[DFT-PBEsol] Rb2Sc2Sb2S [I4/mmm]: conventional cell volume (14 atoms) = 433.8 Å³
[optB88-vdW] ZrSSe [P3m1]: unit cell volume = 72.94 Å³, number of atoms in the cell = 3, volume per atom = 24.31 Å³
[DFT-PBEsol] Zn3TeS2 [I212121]: conventional cell volume = 472.5 Å³, number of formula units Z = 4, volume per atom = 19.69 Å³
[DFT-r2SCAN] ZrRhCuZn intermetallic [F222]: volume of the unit cell = 242.4 Å³, number of atoms in the cell = 16